Calculated properties

| Formula | Symmetry | Method | Volume of the conventional unit cell [Å³] | Number of atoms in the cell |
|---|---|---|---|---|
| ordered AlTe₀.₂₅S₀.₇₅ | Pm3̄m | r²SCAN-L | 155.2 | 8 |